Computed values

Within r²SCAN, the 99Ru Mössbauer spectrum of La<sub>4</sub>Ru<sub>2</sub>Cu intermetallic (#8) is found to have a mean isomer shift against Ru metal of 0.17 mm/s.
The 99Ru Mössbauer spectrum of CaLa<sub>2</sub>Ru<sub>6</sub>P<sub>6</sub> (calcium lanthanum ruthenium phosphide) (#71) was studied in r²SCAN, where its mean isomer shift against Ru metal equals -0.41 mm/s.
The 99Ru Mössbauer spectrum of Mn<sub>5</sub>Ru<sub>6</sub>Si (manganese ruthenium silicide) (#71) was studied in r²SCAN, where its mean isomer shift against Ru metal equals -0.18 mm/s.
The 99Ru Mössbauer spectrum of Ti<sub>6</sub>CrRu<sub>5</sub> intermetallic (#71) was studied in r²SCAN, where its mean isomer shift against Ru metal equals 0.06 mm/s.
Within r²SCAN, the 99Ru Mössbauer spectrum of Ru<sub>5</sub>Ir intermetallic (#8) is found to have a mean isomer shift against Ru metal of -0.01 mm/s.
Within r²SCAN, the 99Ru Mössbauer spectrum of Ti<sub>4</sub>FeRu<sub>3</sub> intermetallic (#47) is found to have a mean isomer shift against Ru metal of 0.07 mm/s.
Within r²SCAN, the 99Ru Mössbauer spectrum of CrRu<sub>3</sub>Si<sub>2</sub> (chromium ruthenium silicide) (#123) is found to have a mean isomer shift against Ru metal of -0.32 mm/s.